Rb₃Sr₂NbO₆ in C2/m; an estimate of Ce³⁺'s light (r2SCAN+U ΔSCF and a learned potential's force constants, scaled to measurement); predicted energy of the 5d–4f luminescence of Ce³⁺: 1.84 eV
Mo₃S₂Se₂Te₂ in P3m1; DFT-HSE06 (remark: doubtful: it includes the strain energy of another functional's geometry); formation energy per atom: -0.37 eV per atom
Ho₃YBe₄Si₄ in P3̄m1; DFT-r2SCAN (remark: 4f moments left out); total magnetic moment per atom: 0.00 μB/atom
RbGdIn₈Ga₂Te₁₂ in C2; DFT-HSE06; calculated minimum direct band gap: 0.83 eV
CuSc₅Te₈ in F4̄3m; r2SCAN+rVV10; bulk modulus B: 54 GPa
Mg₂PtSi in P6₃/mmc; DFT-r2SCAN; percentage change in lattice constant a for a volume change of 1%: 0.24; % change in c per 1% change in cell volume: 0.52
Dy₃ReO₇ in C222₁, calculated at 300 K; DFT-r2SCAN; frequency below which phonons contribute 50% of κL in 100 nm grains: 61 1/cm; frequency below which phonons contribute 90% of κL in 100 nm grains: 197 1/cm
Ca₇Ge₂NbN₉ in P2₁/m; DFT-r2SCAN; bulk modulus B: 99 GPa
Ca₂PtPdPb₄ in Amm2; DFT-r2SCAN; calculated band-gap energy: 0.00 eV
Ca₂MgSnN in P4/mmm; DFT-r2SCAN; mean atomic volume: 21.1 Å^3/atom
LaMg2TaN4 in Pmn21; DFT-r2SCAN (remark: signs depend on the cell's orientation); piezoelectric stress coefficient e15: 0.12 C m⁻²; piezoelectric stress coefficient e24: 0.57 C m⁻²; piezoelectric stress coefficient e31: 0.53 C m⁻²; piezoelectric stress coefficient e32: 0.52 C m⁻²; piezoelectric stress coefficient e33: -1.09 C m⁻²
BaLa₅Se₈ in I4̄; SevenNet-0 (machine-learned potential) (remark: without LO-TO splitting); top zone-centre optical mode: 154 1/cm
In₅AlAs₃Sb₃ in Pm, neutral missing indium atom (v(In)) (site 2 of 5), 24-atom supercell, elemental reference states; DFT-HSE06 (remark: doubtful: it includes the strain energy of another functional's geometry); E_form: 3.48 eV
MgHg₄Se₂Te₃ in I4̄m2; DFT-HSE06; calculated band-gap energy: 0.46 eV
SnSi₃O₈ in Pmmm; MS-B86bl; mh* (harmonic average over directions): 1.421 m0
α-quartz GeO2 in P3121, Hf on Ge's site next to N on O's site; DFT-HSE06 (remark: the host may rearrange around Hf_Ge–N_O(+2)); double donor level (2+/+) above Ev: 1.67 eV; double donor level (2+/+) below Ec: 3.79 eV
CoCO3 in R-3c, at 300 K; r2SCAN+U; frequency at 50% cumulative lattice thermal conductivity: 109 1/cm; frequency at 90% cumulative lattice thermal conductivity: 233 1/cm
Be₃Hg₂Si₅As₁₀ in I4̄; r2SCAN+rVV10; formation energy per atom: -0.16 eV per atom
C₁₄H₁₄MnN₂O₅S₂ in C2/c; r2SCAN+rVV10; exfoliation energy: 20.1 meV/Å²; exfoliation energy per atom: 26 meV/atom; ionization potential (IP) of the isolated layer: 3.97 eV; single-layer electron affinity: 2.03 eV
R3̄m Sb₂Te₂Se(0001) covered by Fm3̄m Al(111); r2SCAN+rVV10; minimum distance across the interface d_min: 2.96 Å; dipole-induced potential shift at the interface: -0.17 eV
In₀.₃₁₂₅Al₀.₆₈₇₅As₀.₃₁₂₅P₀.₆₈₇₅/Al₀.₅Ga₀.₅As₀.₉₃₇₅P₀.₀₆₂₅ heterostructure on a (001) GaAs substrate; HSE06+SOC; VBO (first layer − the second layer): -0.389 eV; calculated band gap Eg of the first layer: 2.042 eV; calculated band gap Eg of the second layer: 1.951 eV
CsMnTc₂O₈ in C2/m; DFT-r2SCAN; average on-site plus induced spin moment μs per Mn: 3.99 Bohr magnetons
SrAg₂SnSe₂S₂ in C2; r2SCAN+rVV10; electron effective mass for density of states calculations: 0.29 m0; NC (300 K): 3.9e+18 cm^-3; energy difference between the first and second conduction bands: 1.38 eV; effective mass (holes): 0.40 m0; mh* (DOS): 0.44 m0; Nv at 300 K: 7.2e+18 cm^-3
NpPt₃ in P6₃/mmc; DFT-r2SCAN; ρλ figure of merit along the worst transport axis: 69.9 ×10⁻¹⁶ Ω m²; charge-current spin polarization Pj: -11 %